Calculated properties

Within r²SCAN, hexagonal Hf2Nb3Ru [P63/mmc, #194] is found to have a cell volume per atom of 18.9 Å³ per atom.